crystal; symmetry; method; remark; result
FrTi2Br7; P2_1/m, no. 11; r²SCAN+U+rVV10; -; volume of the conventional unit cell (20 atoms) 628.0 Å³
La11Fe4Ge6; C2/m, no. 12; r²SCAN; -; "unit-cell volume 1136 Å³; number of formula units Z 2"
MgCdZn2O4; Amm2, no. 38; PBEsol+D3; -; "volume of the conventional unit cell 210.7 Å³; number of atoms in the cell 16"
CsRbLiRhBr6; P3m1; HSE06; -; "unit cell volume 322.9 Å³; number of formula units Z 1; volume per atom 32.29 Å³"
LiSe2NbO7; Cmcm, no. 63; PBE+D3(BJ); -; "unit cell volume 590.8 Å³; number of atoms in the cell 44"
NaBa2O; Cmme, no. 67; PBEsol; -; "cell volume 677.4 Å³; number of formula units Z 4; volume per atom 42.34 Å³"
ScBrI2; Cm; PET-OMAD-S+D3(BJ) (machine-learned potential); -; volume of the conventional unit cell (Z = 2) 296.0 Å³
Li7Mn7Ni6Ge7; R3; r²SCAN; -; cell volume V (hexagonal axes, Z = 3) 1023 Å³
Ca4AsTe2Cl; I4/mmm; PBEsol; -; "conventional cell volume (16 atoms) 461.6 Å³; volume per atom 28.85 Å³"
RaBaSn2O6; Fm-3m; r²SCAN; -; "volume of the unit cell (40 atoms) 574.4 Å³; volume per atom 14.36 Å³"
Pd7Cd; Fm-3m, no. 225; r²SCAN; -; "conventional cell volume (32 atoms) 491.4 Å³; volume per atom 15.36 Å³"
Na3IrH4; I4/mmm; r²SCAN; -; cell volume (16 atoms) 189.8 Å³
SrAu2AgZn2; P-3m1, no. 164; MACE-MPA-0 (machine-learned potential); -; volume of the unit cell (Z = 1) 128.1 Å³
Cu3W2O8; P-1, no. 2; r²SCAN; -; "volume of the unit cell 306.3 Å³; number of formula units Z 2"
Mo4CrMn3; P4/mmm; r²SCAN; doubtful; "unit cell volume 112.8 Å³; number of formula units Z 1"
BeCN2; I-42d, no. 122; BEEF-vdW; -; "volume of the unit cell 311.2 Å³; number of formula units Z 8"
In4Bi; C2/m, no. 12; r²SCAN+rVV10; -; "cell volume 275.7 Å³; number of atoms in the cell 10"
Cs15Ca16RhI16Br32; Cm, no. 8; r²SCAN0; -; "volume of the unit cell (160 atoms) 6285 Å³; volume per atom 39.28 Å³"
Rb2CaBrClI2; Immm, no. 71; HSE06; -; "unit cell volume 577.2 Å³; number of atoms in the cell 14"
CaSnF4; P4/nmm, no. 129; PBE+D3(BJ); -; "volume of the unit cell 181.6 Å³; number of formula units Z 2; volume per atom 15.13 Å³"
HfZrTa4Mo2C6; Pm; PET-MAD-S 1.6 (machine-learned potential); -; unit cell volume (14 atoms) 173.1 Å³
BaZnTiSe4; P4/nbm; PBEsol; -; "unit-cell volume 396.2 Å³; number of atoms in the cell 14"
CsSb2Se6; Fd-3m, no. 227; CHGNet 0.3.0 (machine-learned potential); -; "unit cell volume 2450 Å³; number of atoms in the cell 72"
Sr6YSc(BO3)6; R-3, no. 148; r²SCAN; -; "volume of the conventional unit cell (hexagonal axes, 96 atoms) 1205 Å³; volume per atom 12.55 Å³"